{"formula": "ZnTi6N4", "sg": "#63", "xc": "r2SCAN, harmonic, at constant volume", "harmonic heat capacity CV at 298 K (r2SCAN) [J/(mol K)]": 211}
{"formula": "Mg5AgIn2Ga2", "sg": "#127", "xc": "r²SCAN", "hull distance [meV per atom]": 81, "crystal binding energy relative to isolated atoms [eV per atom]": 2.28, "D(EF) [per eV per atom]": 0.33, "γ_bare [mJ/(mol K²)]": 7.8, "crystal density [g/cm³]": 4.65}
{"formula": "YAg7Al5", "sg": "Imm2", "xc": "r²SCAN", "hull distance [meV per atom]": 0.0, "crystal binding energy relative to isolated atoms [eV per atom]": 3.45, "D(EF) [per eV per atom]": 0.31, "γ_bare [mJ/(mol K²)]": 9.6, "crystal density [g/cm³]": 7.18}
{"formula": "Ni2Cu3Ga8", "sg": "#65", "xc": "r²SCAN", "hull distance [meV per atom]": 30, "crystal binding energy relative to isolated atoms [eV per atom]": 3.56, "D(EF) [per eV per atom]": 0.28, "γ_bare [mJ/(mol K²)]": 8.5, "crystal density [g/cm³]": 7.63}
{"formula": "pure CuAl2", "xc": "r²SCAN", "relative formation volume ΔVf/V_elements [%]": -0.159, "formation enthalpy [kJ/mol]": -46.2, "energy above competing phases [kJ/mol]": 0.33, "Young's modulus [GPa]": 115, "bulk modulus B [GPa]": 114, "modulus of rigidity [GPa]": 43}
{"formula": "Sm2(CN2)3", "sg": "#12", "xc": "r²SCAN", "phonon entropy Sph(50 K) [J/(mol K)]": 14, "phonon entropy Sph(100 K) [J/(mol K)]": 52, "phonon entropy Sph(200 K) [J/(mol K)]": 132, "phonon entropy Sph(298 K) [J/(mol K)]": 198, "phonon entropy Sph(600 K) [J/(mol K)]": 341, "phonon entropy Sph(1000 K) [J/(mol K)]": 463}
{"formula": "ZrIrBi", "sg": "F-43m", "xc": "PET-OMAD-S (machine-learned potential)", "lowest optical phonon frequency at Γ (imaginary shown as negative) [cm-1]": 142.3, "orientation-averaged linear thermal expansion coefficient αL(300 K) [ppm/K]": 6.301, "Grüneisen coefficient at a temperature of 300 K": 1.400, "isobaric heat capacity Cp at room temperature [J/(mol K)]": 72.60, "entropy at 298.15 K [J/(mol K)]": 115.35}
{"formula": "TaV2B4", "sg": "#71", "xc": "r²SCAN", "hull distance [meV per atom]": 10, "crystal binding energy relative to isolated atoms [eV per atom]": 6.86, "D(EF) [per eV per atom]": 0.37, "γ_bare [mJ/(mol K²)]": 6.09, "crystal density [g/cm³]": 8.52, "formation energy E_f calculated with spin–orbit coupling (SOC) [eV per atom]": -0.851}
{"formula": "In-doped Ni3Sn4 (In on 5/12 Sn sites)", "xc": "r²SCAN", "relative formation volume ΔVf/V_elements [%]": -11.1, "formation enthalpy [eV/atom]": -0.222, "energy above competing phases [eV/atom]": 0.019}
{"formula": "CaSc2In3", "sg": "#123", "xc": "r²SCAN", "hull distance [meV per atom]": 42, "crystal binding energy relative to isolated atoms [eV per atom]": 3.41, "D(EF) [per eV per atom]": 0.67, "γ_bare [mJ/(mol K²)]": 9.54, "crystal density [g/cm³]": 5.44}
{"formula": "CaSc3Zr2N6", "sg": "#12", "xc": "r²SCAN", "hull distance [meV per atom]": 52, "crystal binding energy relative to isolated atoms [eV per atom]": 6.50, "D(EF) [per eV per atom]": 0.14, "γ_bare [mJ/(mol K²)]": 4.0, "crystal density [g/cm³]": 5.07}
{"formula": "CoPdB2", "sg": "#14", "case": "-1% uniaxial strain along [010]", "xc": "PBEsol+DMFT", "Sommerfeld coefficient γ [mJ/(mol K²)]": 6.800}
{"formula": "Ca6CuGa5", "sg": "Cmmm", "xc": "r²SCAN", "hull distance [meV per atom]": 80, "crystal binding energy relative to isolated atoms [eV per atom]": 2.95, "D(EF) [per eV per atom]": 0.56, "γ_bare [mJ/(mol K²)]": 16.0, "crystal density [g/cm³]": 3.77}
{"formula": "VAgZn2", "sg": "#123", "xc": "r²SCAN", "crystal binding energy relative to isolated atoms [eV per atom]": 2.68, "D(EF) [per eV per atom]": 0.32, "γ_bare [mJ/(mol K²)]": 3.00, "crystal density [g/cm³]": 8.12}
{"formula": "TaS4", "sg": "#124", "xc": "r²SCAN", "orientation-averaged linear thermal expansion coefficient αL(300 K) [ppm/K]": 10.55, "Grüneisen coefficient at a temperature of 300 K": 1.265, "isobaric heat capacity Cp at room temperature [J/(mol K)]": 112.60, "entropy at 298.15 K [J/(mol K)]": 126.90}
{"formula": "FeRuRhGa", "sg": "#216", "xc": "r²SCAN", "hull distance [meV per atom]": 0.0, "crystal binding energy relative to isolated atoms [eV per atom]": 5.22, "D(EF) [per eV per atom]": 0.38, "γ_bare [mJ/(mol K²)]": 3.56, "crystal density [g/cm³]": 10.28}
{"formula": "Rb2Te5", "sg": "#12", "xc": "PBEsol", "lowest optical phonon frequency at Γ (imaginary shown as negative) [cm-1]": 42.21, "orientation-averaged linear thermal expansion coefficient αL(300 K) [ppm/K]": 26.51, "Grüneisen coefficient at a temperature of 300 K": 1.371, "isobaric heat capacity Cp at room temperature [J/(mol K)]": 178.01, "entropy at 298.15 K [J/(mol K)]": 368.34}
{"formula": "Zr6FeGe2", "sg": "#189", "xc": "r²SCAN", "hull distance [meV per atom]": 68, "crystal binding energy relative to isolated atoms [eV per atom]": 5.68, "D(EF) [per eV per atom]": 0.81, "γ_bare [mJ/(mol K²)]": 17.28, "crystal density [g/cm³]": 6.93}
{"formula": "Ti3GeO", "sg": "#221", "xc": "PBEsol+DMFT", "Sommerfeld coefficient γ [mJ/(mol K²)]": 31.320}
{"formula": "Ba7Rh2Ag2", "sg": "#2", "xc": "r²SCAN", "hull distance [meV per atom]": 50, "crystal binding energy relative to isolated atoms [eV per atom]": 3.00, "D(EF) [per eV per atom]": 0.55, "γ_bare [mJ/(mol K²)]": 14.2, "crystal density [g/cm³]": 5.40}
{"formula": "SrAu2InAl", "sg": "#129", "xc": "r²SCAN", "hull distance [meV per atom]": 0.0, "crystal binding energy relative to isolated atoms [eV per atom]": 3.61, "D(EF) [per eV per atom]": 0.43, "γ_bare [mJ/(mol K²)]": 5.10, "crystal density [g/cm³]": 9.04, "formation energy E_f calculated with spin–orbit coupling (SOC) [eV per atom]": -0.704}
{"formula": "LiUZrS4", "sg": "#74", "xc": "r²SCAN", "hull distance [meV per atom]": 39, "crystal binding energy relative to isolated atoms [eV per atom]": 5.30, "D(EF) [per eV per atom]": 0.30, "γ_bare [mJ/(mol K²)]": 4.97, "crystal density [g/cm³]": 4.65, "formation energy E_f calculated with spin–orbit coupling (SOC) [eV per atom]": -1.791}
{"formula": "VSnS2Se2", "sg": "#164", "case": "on the lattice of NbSnS2Se2", "xc": "PBEsol+DMFT", "Sommerfeld coefficient γ [mJ/(mol K²)]": 24.600}
{"formula": "ZrPd5Si", "sg": "#123", "xc": "r²SCAN", "hull distance [meV per atom]": 0.0, "crystal binding energy relative to isolated atoms [eV per atom]": 5.20, "D(EF) [per eV per atom]": 0.25, "γ_bare [mJ/(mol K²)]": 4.06, "crystal density [g/cm³]": 9.86}